First-principles data

| Formula | Symmetry | System | Method | Remark | Result |
|---|---|---|---|---|---|
| Mg8Zn2Al | Immm | - | r2SCAN | - | shear modulus 26.0 GPa; Young's modulus 65.8 GPa; Poisson ratio 0.27; density 2.62 g/cm³; hydrostatic bulk modulus 46.7 GPa; universal anisotropy index 0.92 |
| RuRhAl2 | Fm-3m | - | r2SCAN | - | nearest neighbours (Rh–Al) 2.58 Å; nearest neighbours (Ru–Al) 2.58 Å |
| OsPt$_{4}$Ni$_{3}$ | I4/mmm | - | r2SCAN+rVV10 | - | volume 13.4 Å³/atom |
| WPd$_{2}$Au | P4/mmm | - | r2SCAN | - | shear modulus 70.5 GPa; Young's modulus 190 GPa; Poisson ratio 0.34; density 15.8 g/cm³; hydrostatic bulk modulus 202 GPa; universal anisotropy index 0.78 |
| SrAg$_{2}$GeSe$_{2}$S$_{2}$ | C2 | conduction electrons | r2SCAN + spin-orbit coupling | The undoped crystal's own electrons and holes change the coefficient by 10 μV/K or more up to 10¹⁸ per cm³ at 900 K, and the second set's often at heavier doping and lower temperature too. Those values hang on the gap, and on giving electrons and holes the same relaxation time. r2SCAN usually makes a gap too narrow. HSE06 gives these bands a gap of 1.09 eV | Seebeck coefficient at 600 K (doping 1e+18 per cm³) -480 μV/K; Seebeck coefficient at 600 K (doping 1e+19 per cm³) -294 μV/K; Seebeck coefficient at 600 K (doping 1e+20 per cm³) -138 μV/K; Seebeck coefficient at 600 K (doping 1e+21 per cm³) -66 μV/K |
| Heusler CuAuZn2 | Fm-3m | - | G0W0 from r2SCAN | - | lifetime of electrons at 2 eV by G0W0 26.8 fs; inelastic mean free path of electrons at 2 eV by G0W0 31.9 nm; inelastic mean free path of electrons at 5 eV by G0W0 5.9 nm; lifetime of holes at 2 eV by G0W0 16.4 fs; inelastic mean free path of holes at 2 eV by G0W0 11.7 nm |
| KSbSeS | P$\bar{1}$ | - | r2SCAN+rVV10 shifted to the HSE06 gap | - | theoretical onset above band gap 0.19 eV; onset of direct absorption at 10 per μm 2.71 eV; direct absorption at 589 nm 0.93 per μm; efficiency of an ideal solar cell 0.5 μm thick by direct absorption 18.0 % |
| Zr$_{2}$Pd$_{2}$CuAgIn$_{2}$ | P$\bar{4}$m2 | - | r2SCAN | - | resistivity at 300 K 34.0 μΩ cm |
| HfFe$_{4}$Ni$_{15}$ | P4/mmm | - | r2SCAN | - | site moments (Hf) -0.05 μB |
| K$_{3}$CrPu$_{2}$Te$_{6}$ | C2/m | - | r2SCAN+rVV10 | - | electron density of states mass 5.0 m_e; effective density of conduction states at 300 K 2.8e+20 per cm³; distance to the next conduction band of its spin 0.00 eV; distance to the conduction bottom of the other spin 1.19 eV; hole mass 0.39 m_e; hole density of states mass 0.37 m_e |
| Ti$_{5}$Te$_{4}$ | I4/m | Co substituting for Ti (12-fold site), 10% Co-doped | r2SCAN | - | density of states within about 0.4 eV of the Fermi level 0.664 states/eV per atom |
| PdSeIBr | P$\bar{1}$ | - | r2SCAN+rVV10 | - | electrons per atom (filled shells, Br 4p) 5.2; band centre from the valence band top (filled shells, Br 4p) -2.62 eV |
| Ga$_{4}$Al$_{2}$P$_{3}$As$_{3}$ | Pm | Sn substituting for P (site 1 of 3), substituted fraction x = 1/6 | r2SCAN | - | lattice constant a 6.821 Å; lattice constant b 3.985 Å; lattice constant c 9.813 Å; mean distance from the doped site to its 4 nearest neighbours 2.575 Å; change in volume per atom 3.221 % |
| pyrochlore Cu$_{2}$Hg$_{2}$SF$_{6}$ | - | - | r2SCAN | has imaginary modes; without LO-TO splitting | highest zone-center phonon 413 cm-1 |
| NaErS$_{2}$ | R$\bar{3}$m | P substituting for S, under the most favorable growth conditions for the defect | r2SCAN with HSE06 band edges | - | formation energy with Fermi level in mid gap 1.20 eV |
| Ba2CuO3 | Immm | - | PBEsol+U | - | strongest infrared line 284 cm-1; strongest infrared line's intensity 1042 km/mol; total infrared intensity 3688 km/mol; highest polar longitudinal frequency 521 cm-1 |
| HgCd$_{4}$Te$_{5}$ | R3m | positive charge carriers (holes) | HSE06 + spin-orbit coupling | - | Seebeck coefficient at 300 K (doping 1e+18 per cm³) 400 μV/K; Seebeck coefficient at 300 K (doping 1e+19 per cm³) 214 μV/K; Seebeck coefficient at 300 K (doping 1e+20 per cm³) 75 μV/K |
| LaMgGa | P$\bar{6}$2m | - | r2SCAN | - | electrons per atom (filled shells, La 5d) 2.3; band centre from the Fermi level (filled shells, La 5d) -1.79 eV; electrons per atom (filled shells, La 4f) 0.1; band centre from the Fermi level (filled shells, La 4f) -1.11 eV; electrons per atom (filled shells, Ga 4s) 1.3; band centre from the Fermi level (filled shells, Ga 4s) -6.12 eV |
| Cd$_{3}$SiO$_{5}$(101) slab | P4/nmm | - | r2SCAN | may be polar | surface energy 1.51 J/m2 |
| Ti5WMn4 | P4/mmm | at 8 GPa | MACE-MPA-0 (machine-learned potential) | - | volume 13.2 Å³/atom |
| Ta$_{2}$PdPt$_{6}$ | C2/m | - | r2SCAN | - | quadrupole coupling size (Pd) 122 MHz; highest NQR line (Pd) 35.7 MHz |
| HgSnSe | P3m1 | - | r2SCAN+rVV10 | - | bulk over shear modulus 2.39; longitudinal sound speed 2.26 km/s; transverse sound speed 1.17 km/s; mean sound speed 1.31 km/s; Debye temperature 129 K; minimum lattice thermal conductivity 0.28 W/(m K) |
| Sr$_{2}$MgH$_{6}$ | P$\bar{3}$m1 | - | PET-OMAD-S (machine-learned potential) | - | formation energy -0.50 eV/atom |
| LuBi$_{2}$O$_{4}$Br | P4/mmm | - | r2SCAN | - | strongest Raman line 58 cm-1; strongest Raman line percent of area 31; strongest Raman line efficiency 320 ×10⁻⁹ per cm per sr; total Raman efficiency 1000 ×10⁻⁹ per cm per sr; mean electronic permittivity 5.38 |
| Cm$_{2}$(CN$_{2}$)$_{3}$ | C2/m | - | r2SCAN | - | sizes of spin moments (with spin-orbit coupling, Cm) 6.28 μB |
| YNiZn | Pnma | - | r2SCAN | - | bulk modulus 95 GPa |
| RuRhGa$_{2}$ | P4/mmm | at the lattice parameters of RuRhAl$_{2}$ | PBEsol | - | density of states within about 0.2 eV of the Fermi level 0.355 states/eV per atom; mean Fermi velocity 6.056 10⁵ m/s |
| TeSe$_{3}$O$_{8}$ | C2 | - | PBEsol | doubtful: the cell and its end members may not have kept one structure | energy of mixing from TeO2 and SeO2 in the P41212 structure -7.4 meV/atom |
| BaSrCd$_{2}$Cr$_{4}$O$_{16}$ | P$\bar{4}$m2 | - | PBEsol | - | formation energy -1.96 eV/atom |
| CoHf on amorphous HfSiO4 | - | - | r2SCAN | a learned potential made the glass | work function of the parted electrode 3.41 eV; unrelaxed work of separation 2.15 J/m² |
| La$_{3}$CuGa$_{10}$ | Pmmm | - | r2SCAN | - | interband ε2 (0.5 eV) 44; interband ε2 (0.75 eV) 36; interband ε2 (1 eV) 35; interband ε2 (1.25 eV) 33; interband ε2 (1.5 eV) 32; interband ε2 (2 eV) 25 |
| O3-KCrO$_{2}$ | - | - | r2SCAN+U and HSE06 | - | highest polar longitudinal frequency 646 cm-1 |